Q: What does PET-OMat-S (machine-learned potential) give for Mn2Fe3 (space group Fmmm, #69) (at 12 GPa)?
A: The min. optical phonon freq. at Γ (imag. as negative) is 41.91 cm-1.

Q: What does DFT (r2SCAN) give for CaRhZn (space group Pnma, #62)?
A: The EFG Vzz (Ca) is -0.92 ×10²¹ V/m², the ηQ(Ca) is 0.92, the Ca quadrupolar coupling constant CQ (absolute value) is 0.904 MHz, the Ca NQR frequency ν_NQR (highest line) is 0.176 MHz, the EFG Vzz (Rh) is 3.51 ×10²¹ V/m² and the ηQ(Rh) is 0.69.

Task: estimate the r2SCAN+rVV10 result for Rb2CoPd2S4 (space group Fmmm, #69).
Answer: E above hull 21 meV per atom, crystal binding energy relative to isolated atoms 3.92 eV atom⁻¹ and density ρ 4.48 g/cc

Q: What does r2SCAN+U give for Ba2SnVO6 (space group I4/mmm)?
A: The net magnetic moment μ is 0.00 μB/atom.

Q: What does HSE06 + SOC give for free carriers (electrons) in CaO (space group Pm-3m, #221)?
A: The thermoelectric power at 600 K and a carrier density of 1e+18 cm⁻³ is -614 μV K⁻¹, the thermoelectric power at 600 K and a carrier density of 1e+19 cm⁻³ is -417 μV K⁻¹, the thermoelectric power at 600 K and a carrier density of 1e+20 cm⁻³ is -226 μV K⁻¹ and the thermoelectric power at 600 K and a carrier density of 1e+21 cm⁻³ is -77 μV K⁻¹.

Task: estimate the DFT (r2SCAN) result for Li2Ca2Ta3O10 (space group I4/mmm, #139).
Answer: EFG Vzz (Li) 0.25 ×10²¹ V/m², ηQ(Li) 0.00, Li quadrupolar coupling constant CQ (absolute value) 0.237 MHz, Li NQR frequency ν_NQR (highest line) 0.119 MHz, EFG Vzz (Ca) 0.48 ×10²¹ V/m² and ηQ(Ca) 0.00

Q: What does r2SCAN+U give for Cr2TiO5 (space group C2/c)?
A: The E above hull is 55 meV per atom and the density ρ is 4.72 g/cc.

Task: estimate the PBEsol+DMFT result for ZrRuAl2 (space group Cmcm, #63).
Answer: calculated VBM–CBM gap 0.00 eV

Q: What does HSE06 + SOC give for holes in Cs3As2Cl9 (space group P-3m1, #164)?
A: The thermoelectric power at 600 K and a carrier density of 1e+18 cm⁻³ is 600 μV K⁻¹, the thermoelectric power at 600 K and a carrier density of 1e+19 cm⁻³ is 402 μV K⁻¹, the thermoelectric power at 600 K and a carrier density of 1e+20 cm⁻³ is 210 μV K⁻¹ and the thermoelectric power at 600 K and a carrier density of 1e+21 cm⁻³ is 56 μV K⁻¹.

Q: What does r2SCAN+rVV10 give for PrH2I (space group R-3m, #166) (remark: 4f levels left out)?
A: The E above hull is 0.0 meV per atom, the density ρ is 5.62 g/cc and the ΔEf with SOC is -1.056 eV atom⁻¹.

Q: What does r2SCAN+rVV10 give for Ba2CaB6O12 (space group R-3, #148)?
A: The incompressibility is 61 GPa.

Q: What does DFT (r2SCAN) give for Pt2AuB (space group R-3m)?
A: The EFG Vzz (B) is 0.57 ×10²¹ V/m², the ηQ(B) is 0.00, the B quadrupolar coupling constant CQ (absolute value) is 0.562 MHz and the B NQR frequency ν_NQR (highest line) is 0.281 MHz.